First-principles data

Pt1 Zr1 (Cmcm) by optB88-vdW -> E_form -1.2 eV per atom; vs measured: formation enthalpy -190 kJ/mol, or -0.99 eV/atom
Nb2 Te5 Zn2 (Cm) by r2SCAN+rVV10 -> density ρ 6.55 g cm⁻³, ΔE vs. competing phases 125 meV per atom, cohesive energy per atom 3.69 eV per atom
C14H19NO5 (P1) by r2SCAN+rVV10 -> linear pressure coefficient of E_g -30.8 meV/GPa, theoretical volume deformation potential of the band gap a_V 0.35 eV, theoretical derivative of the smallest direct gap with respect to ln V 0.21 eV, bulk modulus 11.3 GPa
Cl3 Fr1 Mn1 (P63/mmc) by r2SCAN+U+rVV10 -> VB1–VB2 splitting in the spin channel of the VBM 0.00 eV